First-principles data

Task: estimate the r2SCAN result for Sr3LaTa3O12 (R3m) (remark: has imaginary modes; without LO-TO splitting).
Answer: highest Γ-point phonon frequency 895 cm⁻¹

Task: estimate the r2SCAN result for triclinic CuAg2Zn9 (No. 2).
Answer: average partial charge on copper by Bader partitioning -0.18 e, average partial charge on silver by Bader partitioning -0.29 e and average partial charge on zinc by Bader partitioning 0.08 e